{"formula": "NaBa7N2", "sg": "P-6m2", "xc": "r²SCAN+rVV10", "cell volume per atom [Å³/atom]": 45.4}
{"formula": "Sn2P2BrCl", "sg": "P21", "xc": "r²SCAN+rVV10", "cell volume per atom [Å³/atom]": 26.7}